compound	space group	functional	unit-cell volume (20 atoms) [Å³]
monoclinic ordered Bi2S1.5Te1.5	Cm	rev-vdW-DF2	602.5